First-principles data

| Compound | Space group | Method | Resistivity times mean free path along worst axis [×10⁻¹⁶ Ω m²] |
|---|---|---|---|
| Al6Cu4La | P-6m2, hexagonal | r2SCAN | 24.6 |
| AgIn6Ga3 | P21/c | r2SCAN | 15.7 |